Calculated properties

At the r2SCAN+rVV10 level, R-3m RbLuSe2(10-14) on P3221 SiO2(10-10) shows a minimum interfacial distance of 2.05 Å.

According to r2SCAN+rVV10, Ta₂B(101) on top of Ga₂AsP(100) [zincblende (110)] has a minimum interfacial distance of 2.03 Å and a dipole-induced potential shift at the interface of -0.81 eV.

At the r2SCAN+rVV10 level, Pr(0001) on top of BaMg₂Sb₂(0001) shows a minimum interfacial distance of 3.20 Å and a dipole-induced potential shift at the interface of 0.12 eV.

According to r2SCAN+rVV10, CoPt(001) on top of Si₃Ge(110) [diamond structure (100)] has a minimum interfacial distance of 2.16 Å and a dipole-induced potential shift at the interface of -0.22 eV.

According to r2SCAN+rVV10, HoHg(110) on top of cubic ZnS(110) has a minimum interfacial distance of 2.74 Å and a dipole-induced potential shift at the interface of -0.61 eV.

According to r2SCAN+rVV10, MgAg(110) on top of V₂O₅(001) has a minimum interfacial distance of 1.93 Å and a dipole-induced potential shift at the interface of -3.04 eV.

According to r2SCAN+rVV10, Pca21 ZrO2(100) on P43212 SiO2(001) has a minimum interfacial distance of 1.60 Å.

According to r2SCAN+rVV10, CrB(010) on top of GaAs(100) has a minimum interfacial distance of 2.20 Å and a dipole-induced potential shift at the interface of -1.31 eV.

At the r2SCAN+rVV10 level, SrPd₅(0001) on top of Al₂Ge₂O₇(111̄) shows a minimum interfacial distance of 2.15 Å.

According to r2SCAN+rVV10, Fm-3m Al(100) on P21/c HfO2(111) has a minimum interfacial distance of 1.82 Å and a dipole-induced potential shift at the interface of 0.818 eV.

At the r2SCAN+rVV10 level, ZrMo₂(111) on top of ZrCl₂(0001) shows a minimum interfacial distance of 2.79 Å and a dipole-induced potential shift at the interface of 0.21 eV.

According to r2SCAN+rVV10, Cu(110) on top of tetragonal ZrO₂(101), lattice match 2 has a minimum interfacial distance of 2.00 Å and a dipole-induced potential shift at the interface of 0.593 eV.